DFT results

## LaYPt [P4/nmm]
r2SCAN results
cell volume (Z = 2): 167.8 Å³

## trigonal yttrium actinium copper germanide (YAcCu2Ge2) [P-3m1]
r2SCAN results
cell volume: 128.3 Å³
number of formula units Z: 1
volume per atom: 21.38 Å³